Calculated properties

Cs2TlPo6 (I4/mmm, tetragonal)
functional: r2SCAN+rVV10, from the optical spectrum
plasma energy of the free electrons: 6.49 eV

cesium tetrabromomanganate (Cmc21, orthorhombic)
functional: r2SCAN+U+rVV10
formation energy: -1.67 eV/atom

RbAgMn3Se4 (P2, monoclinic)
functional: r2SCAN+rVV10
density: 4.48 g/cm³
energy above competing phases: 33 meV/atom
cohesive energy: 3.70 eV/atom

BIBO (BIBO), gap: HSE06, wavelength: 589, thickness: 500
functional: PBE with spin-orbit coupling, by independent particles and with the shift to HSE06's gap
electronic permittivity by independent particles with spin-orbit coupling: 3.47

LaAuSn (F-43m, cubic)
functional: r2SCAN+rVV10
Debye mean of the sound speeds: 2.09 km/s
highest sound speed in any direction: 3.85 km/s
lowest sound speed in any direction: 1.72 km/s
acoustic impedance of a polycrystal: 33.1 MRayl
least lattice thermal conductivity at 300 K by Cahill's model: 0.43 W/(m K)

potassium hexachloroplumbate(IV) (Fm-3m, cubic)
functional: r2SCAN+rVV10
formation energy: -1.57 eV/atom

Ra2CaCl6 (P-62m, hexagonal)
functional: r2SCAN+rVV10
lowest optical vibration: 56 cm⁻¹
top vibration frequency: 237 cm⁻¹

RbKPdTe2 (Imm2, orthorhombic)
functional: r2SCAN+rVV10
volume: 33.3 Å³/atom

ZrMnBe (Cmcm, orthorhombic)
functional: r2SCAN
magnetic moment: 0.00 μB/atom

ReO(CN) (P31m, trigonal)
functional: r2SCAN
density: 7.41 g/cm³
energy above competing phases: 356 meV/atom
cohesive energy: 5.98 eV/atom
states at Fermi level: 0.28 per eV per atom

SrMgTl2 (Fm-3m, cubic)
functional: PBEsol
volume: 27.4 Å³/atom

KAg2VS4 (Pma2, orthorhombic)
functional: r2SCAN+rVV10
density: 3.37 g/cm³
cohesive energy: 3.81 eV/atom

wurtzite cadmium(II) telluride (P63mc, hexagonal)
functional: LDA
elastic constant C33: 78.48 GPa
elastic constant C44: 12.26 GPa
Poisson's ratio (Hill average): 0.357
longitudinal speed of sound in a polycrystal: 3.313 km/s
transverse speed of sound in a polycrystal: 1.563 km/s
elastic Debye temperature: 163.0 K
lab value: CdTe (F-43m): Poisson's ratio = 0.4; CdTe (cubic, F-43m): Debye temperature = 162 K (300 K); CdTe (zincblende, F-43m): longitudinal speed of sound = 3.4 km/s (300 K), transverse speed of sound = 1.7 km/s (300 K)

TlBAs2 (I-42d, tetragonal)
functional: r2SCAN
magnetic moment: 0.00 μB/atom

bismuth dichloride (Ccce, orthorhombic)
functional: r2SCAN+D4
magnetic moment: 0.00 μB/atom

Ba2CoO4 (C2/m)
functional: r2SCAN
magnetic moment: 0.00 μB/atom